{"compound": "tetragonal La2InSn2", "space_group": "P4/mbm, tetragonal", "system": "119Sn Mössbauer spectrum", "method": "DFT (r2SCAN)", "tin isomer shift referenced to SnO2 or CaSnO3 [mm/s]": 2.03, "Sn quadrupole splitting [mm/s]": 1.59, "electric field gradient (EFG) Vzz at tin nuclei [×10²¹ V/m²]": -19.1, "(Vxx − Vyy)/Vzz at the Sn site": 0.08}
{"compound": "tetragonal Hg2GeSiP4", "space_group": "I-4, tetragonal", "method": "r²SCAN + spin-orbit coupling", "remark": "The undoped crystal's own electrons and holes change the coefficient by 10 μV/K or more up to 10¹⁸ per cm³ at 900 K, and the second set's often at heavier doping and lower temperature too. Those values hang on the gap, and on giving electrons and holes the same relaxation time. r2SCAN usually makes a gap too narrow. HSE06 gives these bands a gap of 1.43 eV", "Seebeck coefficient S of the undoped material at 600 K [μV/K]": -437, "Seebeck coefficient S of the undoped material at 900 K [μV/K]": -303}
{"compound": "cassiterite (SnO2)", "system": "vacancy-vacancy pair (V_O–V_Sn)", "method": "PBE0", "remark": "the host may rearrange around v_O–v_Sn(+1); v_O–v_Sn can rearrange into a lower defect; the host may rearrange around v_Sn(-1); v_Sn can rearrange into a lower defect", "pair binding energy (V_O•• + V_Sn′ → (V_O-V_Sn)•, energy cost of separating the pair) [eV]": 3.05}
{"compound": "monoclinic SrYCuSe3", "space_group": "P21/m, monoclinic", "method": "r²SCAN+rVV10 shifted to the HSE06 gap", "n(0)": 2.51, "electronic contribution to the dielectric constant": 6.28, "n(589 nm)": 2.72, "Δn (long-wavelength limit)": 0.087, "589 nm birefringence": 0.142, "optical absorption edge at 1 μm⁻¹ (direct transitions only) [eV]": 2.38}
{"compound": "orthorhombic Mg2CdZn2Se5", "space_group": "Imm2, orthorhombic", "system": "Se monovacancy", "method": "the study of a defect in DD-RSH-CAM (with r²SCAN+rVV10's lattice and size correction)", "acceptor charge transition level (CTL) of the defect above EV in DD-RSH-CAM [eV]": 3.15, "DD-RSH-CAM energy separation between the deepest defect level and the nearer of the VBM and CBM [eV]": 1.56, "EC − ED of the anion vacancy (DD-RSH-CAM) [eV]": 1.56}
{"compound": "tetragonal SrSiN2", "space_group": "I-42d, tetragonal", "method": "DFT (r2SCAN)", "formation energy [eV atom⁻¹]": -1.3}
{"compound": "hexagonal VWSe2S2", "space_group": "P-6m2, hexagonal", "system": "at 300 K", "method": "r²SCAN+rVV10", "κL,a [W/m-K]": 83, "b-axis lattice thermal conductivity [W/m-K]": 83, "lattice thermal conductivity along [001] [W/m-K]": 1.8}
{"compound": "Rh3Sn2Ge", "space_group": "P-62m", "method": "DFT (r2SCAN)", "volume per atom [Å3/atom]": 19}
{"compound": "monoclinic C2H4Li2N2O6S", "space_group": "P21/c, monoclinic", "method": "r²SCAN+rVV10", "electric field gradient (EFG) Vzz at sulfur nuclei [×10²¹ V/m²]": 2.78, "(Vxx − Vyy)/Vzz at the S site": 0.65, "magnitude of the S quadrupole coupling constant [MHz]": 4.66, "highest ν_NQR(S) [MHz]": 2.49}
{"compound": "trigonal BeZn2Se3", "space_group": "P3m1, trigonal", "system": "at 1 GPa", "method": "DFT (r2SCAN)", "volume per atom [Å3/atom]": 21}
{"compound": "monoclinic FeCuSb6", "space_group": "C2/m, monoclinic", "method": "DFT (r2SCAN)", "Sb 5p orbital occupancy per atom": 3.3, "antimony 5p band centre (filled states only, Fermi level at zero) [eV]": -3.29}
{"compound": "monoclinic In2Nb3F9", "space_group": "C2/m, monoclinic", "system": "(001) surface plane, terminated by 2 In, with 5 F beneath", "method": "DFT (r2SCAN)", "change in distance of the outermost In atoms from the slab midplane on relaxation [Å]": -0.22}
{"compound": "trigonal InAl5P3Sb3", "space_group": "P3m1, trigonal", "method": "hybrid DFT (HSE06)", "me* [m_0]": 0.16}
{"compound": "CuInZrSe2S", "space_group": "Cmcm", "method": "DFT (r2SCAN)", "electron effective mass me* along the a direction [m_0]": 0.27, "electron effective mass along [001] [m_0]": 0.91, "effective mass of electrons along the crystallographic b axis [m_0]": 1.9}
{"compound": "rhombohedral AgSn2P", "space_group": "R-3m, rhombohedral", "system": "(10-11) surface plane", "method": "DFT (r2SCAN)", "electron work function [eV]": 4.1}
{"compound": "tetragonal LuTiSi", "space_group": "P4/nmm, tetragonal", "system": "(100) surface plane, LuTiSi-terminated, with LuTiSi beneath", "method": "DFT (r2SCAN)", "isotropic part of the surface stress tensor (positive for tension) [N/m]": 1.4}
{"compound": "AgRh2F12", "space_group": "P-1", "method": "r²SCAN+rVV10", "net magnetic moment μ [μ_B/atom]": 0.3}
{"compound": "orthorhombic LiB13C2", "space_group": "Imma, orthorhombic", "system": "Li monovacancy, in the growth that favours it most", "method": "r²SCAN with HSE06 band edges", "defect formation energy E^f for a mid-gap Fermi level [eV]": -0.43}
{"compound": "F-43m CuCl(110) on F-43m AlP(110)", "method": "r²SCAN+rVV10 with dielectric-dependent hybrid r²SCAN band edges", "remark": "this method missed its lab check", "valence band offset ΔEv (positive if lower in AlP) [eV]": -0.28, "conduction band offset ΔEc (positive if lower in AlP) [eV]": 0.22}
{"compound": "hexagonal Nb2CN", "space_group": "P-6m2, hexagonal", "system": "neutral C monovacancy (site 2 of 2), 48-atom cell", "method": "r²SCAN+SOC", "density of states N(E) averaged over approximately EF ± 0.4 eV [states/eV per atom]": 0.427}
{"compound": "cubic Tl3NbSe4", "space_group": "I-43m, cubic", "method": "DFT (PBEsol)", "lowest optical phonon frequency at Γ (imaginary shown as negative) [1/cm]": 28.56, "mean electronic dielectric constant ε∞": 8.972, "direction-averaged n(0)": 2.995, "birefringence Δn (ne − no)": 0.000}
{"compound": "Sr2Ni3AuSb4", "space_group": "P-4m2", "method": "DFT (r2SCAN)", "Sb 5p orbital occupancy per atom": 3.9, "antimony 5p band centre (filled states only, Fermi level at zero) [eV]": -3.46}
{"compound": "monoclinic TlAsBr4", "space_group": "C2/c, monoclinic", "method": "r²SCAN+rVV10", "electric field gradient (EFG) Vzz at thallium nuclei [×10²¹ V/m²]": -7.88, "(Vxx − Vyy)/Vzz at the Tl site": 0.00, "electric field gradient (EFG) Vzz at arsenic nuclei [×10²¹ V/m²]": -6.90, "(Vxx − Vyy)/Vzz at the As site": 0.32, "magnitude of the As quadrupole coupling constant [MHz]": 51.9, "highest ν_NQR(As) [MHz]": 26.4}
{"compound": "orthorhombic La3PS2", "space_group": "Immm, orthorhombic", "method": "DFT (r2SCAN)", "volume per atom [Å3/atom]": 26}
{"compound": "Cd2GeAs4", "space_group": "Pnma", "method": "DFT (r2SCAN)", "bulk-to-shear modulus ratio": 2.24, "vl [km s⁻¹]": 3.73, "sound velocity vT (shear mode) [km s⁻¹]": 1.97, "Debye-averaged speed of sound [km s⁻¹]": 2.20, "characteristic Debye temperature Θ [K]": 225, "lower limit of lattice thermal conductivity [W/m-K]": 0.50}
{"compound": "orthorhombic ZnFeRhO4", "space_group": "Imma, orthorhombic", "method": "r²SCAN + spin-orbit coupling", "orbital moment μL of Rh with magnetisation parallel to [014] [μ_B]": 0.003, "orbital moment μL of Rh for spins parallel to the a axis [μ_B]": 0.001}
{"compound": "Mg8In2Bi", "space_group": "C2/m", "method": "DFT (r2SCAN)", "magnitude of the Bi quadrupole coupling constant [MHz]": 92.9, "highest ν_NQR(Bi) [MHz]": 14.7}
{"compound": "La2MgSnO6", "space_group": "R-3", "method": "PBEsol, at the ground state's structure", "estimated depth of the Ce³⁺ 5d level below the conduction band edge [eV]": 0.06}
{"compound": "triclinic Al2Ge2O7", "space_group": "P-1, triclinic", "method": "hybrid DFT (HSE06)", "calculated Eg [eV]": 5.3}
{"compound": "LaY2S4", "space_group": "Cmcm", "method": "DFT (r2SCAN)", "NN Y–S separation [Å]": 2.69, "NN La–S separation [Å]": 2.89}
{"compound": "tetragonal Fe8Sn", "space_group": "I4/mmm, tetragonal", "method": "r²SCAN + spin-orbit coupling", "spin magnetisation [T]": 2.16}
{"compound": "cubic Na4FeI6F", "space_group": "F-43m, cubic", "method": "r²SCAN+U+rVV10", "Fe 3d orbital occupancy per atom": 6.1, "centre of gravity of the occupied Fe 3d states with respect to the top of the valence band [eV]": -5.86, "I 5p orbital occupancy per atom": 5.6, "centre of gravity of the occupied I 5p states with respect to the top of the valence band [eV]": -1.29, "F 2p orbital occupancy per atom": 5.8, "centre of gravity of the occupied F 2p states with respect to the top of the valence band [eV]": -3.79}